{"compound": "YbGa2Ge3", "space_group": "#36", "method": "DFT (r2SCAN)", "E_form [eV atom⁻¹]": -0.36}
{"compound": "ordered Mg0.6Zn0.4S0.4Te0.6", "space_group": "#44", "method": "PET-MAD-S 1.6 (machine-learned potential)", "E_form [eV atom⁻¹]": -1.04}
{"compound": "ScPt2In", "space_group": "#63", "method": "DFT-LDA", "E_form [eV atom⁻¹]": -0.95}
{"compound": "ScGa2Cu3O6", "space_group": "#12", "method": "DFT (r2SCAN)", "E_form [eV atom⁻¹]": -1.87}
{"compound": "EuIrSi3", "space_group": "#107", "method": "DFT (r2SCAN)", "E_form [eV atom⁻¹]": -0.77}
{"compound": "SrLa2Cu6", "space_group": "#191", "method": "DFT (r2SCAN)", "E_form [eV atom⁻¹]": -0.13}
{"compound": "Pm2Zr2O7", "space_group": "#4", "method": "DFT (r2SCAN)", "E_form [eV atom⁻¹]": -3.77}
{"compound": "V2TeO7", "space_group": "#19", "method": "DFT (r2SCAN)", "E_form [eV atom⁻¹]": -2.04}
{"compound": "τ1-Fe3Al3Si2", "method": "DFT (r2SCAN)", "E_form [eV atom⁻¹]": -0.26}
{"compound": "BaPt4Al", "space_group": "#216", "method": "RPA@r2SCAN", "E_form [eV atom⁻¹]": -0.49}
{"compound": "Mg3Rh4Cu", "space_group": "Pmmm", "method": "DFT (r2SCAN)", "E_form [eV atom⁻¹]": -0.31}
{"compound": "Cr5Al", "space_group": "C2/m", "method": "hybrid DFT (HSE06)", "E_form [eV atom⁻¹]": 0.82}
{"compound": "FrBa2F5", "space_group": "#139", "method": "MS0", "E_form [eV atom⁻¹]": -3.51}
{"compound": "Ba3CoSb2O9", "space_group": "#194", "method": "r2SCAN+U", "E_form [eV atom⁻¹]": -2.36}
{"compound": "Ag2InSe2S", "space_group": "Cc", "method": "r2SCAN+D3(BJ)-ATM", "remark": "doubtful: it includes the strain energy of another functional's geometry", "E_form [eV atom⁻¹]": -0.34}
{"compound": "ordered GeTe0.875S0.125", "space_group": "#2", "method": "r2SCAN+D4", "E_form [eV atom⁻¹]": -0.04}